First-principles data

r2SCAN predicts that PbK₂O₃ in P6₃/mcm, no. 193 (at 600 K) has a 50% quantile of the κ_L-weighted phonon frequency distribution for a 100 nm grain size of 58 cm⁻¹ and a 90% quantile of the κ_L-weighted phonon frequency distribution for a 100 nm grain size of 158 cm⁻¹. r²SCAN+rVV10 predicts that BSeF in R3m, no. 160 (at 600 K) has a 50% quantile of the κ_L-weighted phonon frequency distribution for a 100 nm grain size of 84 cm⁻¹ and a 90% quantile of the κ_L-weighted phonon frequency distribution for a 100 nm grain size of 172 cm⁻¹. r2SCAN gives RbCuO in I4/mmm (at 300 K) a 50% quantile of the κ_L-weighted phonon frequency distribution for a 100 nm grain size of 42 cm⁻¹ and a 90% quantile of the κ_L-weighted phonon frequency distribution for a 100 nm grain size of 85 cm⁻¹. r²SCAN+rVV10 gives MgHgSe2 in Pmn21 (at 300 K) a 50% quantile of the κ_L-weighted phonon frequency distribution for a 100 nm grain size of 64 cm⁻¹ and a 90% quantile of the κ_L-weighted phonon frequency distribution for a 100 nm grain size of 101 cm⁻¹. r2SCAN predicts that o-Ni₄B₃ (at 300 K) has a 50% quantile of the κ_L-weighted phonon frequency distribution for a 100 nm grain size of 97 cm⁻¹ and a 90% quantile of the κ_L-weighted phonon frequency distribution for a 100 nm grain size of 212 cm⁻¹. r2SCAN gives GeTe₂O₆ in P2₁/c, no. 14 (at 300 K) a 50% quantile of the κ_L-weighted phonon frequency distribution for a 100 nm grain size of 59 cm⁻¹ and a 90% quantile of the κ_L-weighted phonon frequency distribution for a 100 nm grain size of 143 cm⁻¹. r2SCAN gives HfScAgS₄ in Imma, no. 74 (at 600 K) a 50% quantile of the κ_L-weighted phonon frequency distribution for a 100 nm grain size of 41 cm⁻¹ and a 90% quantile of the κ_L-weighted phonon frequency distribution for a 100 nm grain size of 193 cm⁻¹. r2SCAN predicts that ZnCePO in R3̄m, no. 166 (at 600 K) has a 50% quantile of the κ_L-weighted phonon frequency distribution for a 100 nm grain size of 71 cm⁻¹ and a 90% quantile of the κ_L-weighted phonon frequency distribution for a 100 nm grain size of 129 cm⁻¹. r2SCAN gives AuAsO₄ in C2/c, no. 15 (at 600 K) a 50% quantile of the κ_L-weighted phonon frequency distribution for a 100 nm grain size of 57 cm⁻¹ and a 90% quantile of the κ_L-weighted phonon frequency distribution for a 100 nm grain size of 209 cm⁻¹. r2SCAN predicts that stillwellite-type BaBPO₅ (at 300 K) has a 50% quantile of the κ_L-weighted phonon frequency distribution for a 100 nm grain size of 82 cm⁻¹ and a 90% quantile of the κ_L-weighted phonon frequency distribution for a 100 nm grain size of 636 cm⁻¹. r2SCAN gives InAuZr in F4̄3m, no. 216 (at 600 K) a 50% quantile of the κ_L-weighted phonon frequency distribution for a 100 nm grain size of 66 cm⁻¹ and a 90% quantile of the κ_L-weighted phonon frequency distribution for a 100 nm grain size of 136 cm⁻¹. r2SCAN gives Mg₂B₂₄C in P4̄n2, no. 118 (at 300 K) a 50% quantile of the κ_L-weighted phonon frequency distribution for a 100 nm grain size of 228 cm⁻¹ and a 90% quantile of the κ_L-weighted phonon frequency distribution for a 100 nm grain size of 438 cm⁻¹. r2SCAN gives SrMg2(PO4)2 in P-3 (at 300 K) a 90% quantile of the κ_L-weighted phonon frequency distribution for a 100 nm grain size of 273 cm⁻¹. r2SCAN predicts that La₂OS₂ in Pnma, no. 62 (at 600 K) has a 50% quantile of the κ_L-weighted phonon frequency distribution for a 100 nm grain size of 54 cm⁻¹ and a 90% quantile of the κ_L-weighted phonon frequency distribution for a 100 nm grain size of 141 cm⁻¹. r2SCAN gives Mg₄CaS₅ in C2/m, no. 12 (at 300 K) a 50% quantile of the κ_L-weighted phonon frequency distribution for a 100 nm grain size of 126 cm⁻¹ and a 90% quantile of the κ_L-weighted phonon frequency distribution for a 100 nm grain size of 253 cm⁻¹. r2SCAN gives Cr₄MgCu₂S₈ in R3̄m, no. 166 (at 600 K) a 50% quantile of the κ_L-weighted phonon frequency distribution for a 100 nm grain size of 65 cm⁻¹ and a 90% quantile of the κ_L-weighted phonon frequency distribution for a 100 nm grain size of 220 cm⁻¹. r2SCAN predicts that Mg₃CaSi₄O₁₂ in C2, no. 5 (at 600 K) has a 50% quantile of the κ_L-weighted phonon frequency distribution for a 100 nm grain size of 108 cm⁻¹ and a 90% quantile of the κ_L-weighted phonon frequency distribution for a 100 nm grain size of 452 cm⁻¹. r2SCAN predicts that AlScSr₂O₅ in Cmc2₁, no. 36 (at 300 K) has a 50% quantile of the κ_L-weighted phonon frequency distribution for a 100 nm grain size of 105 cm⁻¹ and a 90% quantile of the κ_L-weighted phonon frequency distribution for a 100 nm grain size of 350 cm⁻¹. r2SCAN predicts that Ca2SnO4 in Imma (at 600 K) has a 50% quantile of the κ_L-weighted phonon frequency distribution for a 100 nm grain size of 82 cm⁻¹ and a 90% quantile of the κ_L-weighted phonon frequency distribution for a 100 nm grain size of 249 cm⁻¹. r2SCAN predicts that Ca₄As₂S in I4̄2d, no. 122 (at 300 K) has a 50% quantile of the κ_L-weighted phonon frequency distribution for a 100 nm grain size of 72 cm⁻¹ and a 90% quantile of the κ_L-weighted phonon frequency distribution for a 100 nm grain size of 183 cm⁻¹. r²SCAN+U gives SrMo₂O₁₆P₄ in P2₁/c, no. 14 (at 300 K) a 50% quantile of the κ_L-weighted phonon frequency distribution for a 100 nm grain size of 61 cm⁻¹ and a 90% quantile of the κ_L-weighted phonon frequency distribution for a 100 nm grain size of 231 cm⁻¹. r²SCAN+rVV10 predicts that Ca₄BaSe₅ in C2/m, no. 12 (at 300 K) has a 50% quantile of the κ_L-weighted phonon frequency distribution for a 100 nm grain size of 69 cm⁻¹ and a 90% quantile of the κ_L-weighted phonon frequency distribution for a 100 nm grain size of 135 cm⁻¹. r²SCAN+rVV10 gives ScCuBaTe₂Se in Cmcm, no. 63 (at 300 K) a 50% quantile of the κ_L-weighted phonon frequency distribution for a 100 nm grain size of 49 cm⁻¹ and a 90% quantile of the κ_L-weighted phonon frequency distribution for a 100 nm grain size of 130 cm⁻¹. r2SCAN predicts that Tb₂SrS₄ in Pnma, no. 62 (at 300 K) has a 50% quantile of the κ_L-weighted phonon frequency distribution for a 100 nm grain size of 52 cm⁻¹ and a 90% quantile of the κ_L-weighted phonon frequency distribution for a 100 nm grain size of 119 cm⁻¹. r2SCAN predicts that Sn₂CaSrO₆ in Pmn2₁, no. 31 (at 300 K) has a 50% quantile of the κ_L-weighted phonon frequency distribution for a 100 nm grain size of 79 cm⁻¹ and a 90% quantile of the κ_L-weighted phonon frequency distribution for a 100 nm grain size of 377 cm⁻¹. r²SCAN+U predicts that CoO in R3̄m, no. 166 (at 600 K) has a 50% quantile of the κ_L-weighted phonon frequency distribution for a 100 nm grain size of 152 cm⁻¹ and a 90% quantile of the κ_L-weighted phonon frequency distribution for a 100 nm grain size of 321 cm⁻¹. r2SCAN predicts that RhIn₂S₄ in Imma, no. 74 (at 600 K) has a 50% quantile of the κ_L-weighted phonon frequency distribution for a 100 nm grain size of 47 cm⁻¹ and a 90% quantile of the κ_L-weighted phonon frequency distribution for a 100 nm grain size of 149 cm⁻¹. r2SCAN predicts that BaLiBO₃ in P2₁/c, no. 14 (at 300 K) has a 50% quantile of the κ_L-weighted phonon frequency distribution for a 100 nm grain size of 54 cm⁻¹ and a 90% quantile of the κ_L-weighted phonon frequency distribution for a 100 nm grain size of 152 cm⁻¹. r2SCAN predicts that SrRh₂Se₄O₁₂ in P2/m, no. 10 (at 300 K) has a 50% quantile of the κ_L-weighted phonon frequency distribution for a 100 nm grain size of 75 cm⁻¹ and a 90% quantile of the κ_L-weighted phonon frequency distribution for a 100 nm grain size of 230 cm⁻¹. r2SCAN gives Cu₃BiSe₄ in Pmn2₁, no. 31 (at 300 K) a 50% quantile of the κ_L-weighted phonon frequency distribution for a 100 nm grain size of 41 cm⁻¹ and a 90% quantile of the κ_L-weighted phonon frequency distribution for a 100 nm grain size of 103 cm⁻¹. r²SCAN+U predicts that Ni₉ZnO₁₀ in P1̄, no. 2 (at 600 K) has a 50% quantile of the κ_L-weighted phonon frequency distribution for a 100 nm grain size of 113 cm⁻¹ and a 90% quantile of the κ_L-weighted phonon frequency distribution for a 100 nm grain size of 281 cm⁻¹. r²SCAN+rVV10 gives HoRbSe₂ in R3̄m, no. 166 (at 300 K) a 50% quantile of the κ_L-weighted phonon frequency distribution for a 100 nm grain size of 58 cm⁻¹ and a 90% quantile of the κ_L-weighted phonon frequency distribution for a 100 nm grain size of 115 cm⁻¹.